{"compound": "Rb2CoPu3O12 (rubidium cobalt plutonium oxide)", "space_group": "R-3m", "method": "r2SCAN shifted to the HSE06 gap", "calculated offset of the absorption onset above the band gap [eV]": 0.21, "direct optical absorption onset E_onset at 10 μm⁻¹ [eV]": 2.87, "direct absorption coefficient at 589 nm [per μm]": 0.00, "η_max of an ideal 0.5 μm thick solar cell (direct transitions only) [%]": 12.0}
{"compound": "Li2MnBr4 (lithium manganese bromide)", "space_group": "Cmmm", "method": "r2SCAN+U", "shear modulus of elasticity [GPa]": 13.6, "Young's modulus (Y) [GPa]": 33.9, "Poisson coefficient": 0.25, "mass density [g cm⁻³]": 3.85, "bulk modulus of elasticity [GPa]": 22.2, "elastic anisotropy (universal index)": 0.31}
{"compound": "C2H2AgClN2S2", "space_group": "P2_12_12_1", "system": "(001) facet, outermost layer H, subsurface N", "method": "r2SCAN+rVV10", "cleavage energy Ecl [meV/Å²]": 20.5, "direction-averaged surface stress (tensile positive) [N/m]": 0.2}
{"compound": "intermetallic Ru2FeSn", "space_group": "Fm-3m", "method": "r2SCAN", "enthalpy of formation [eV per atom]": -0.10}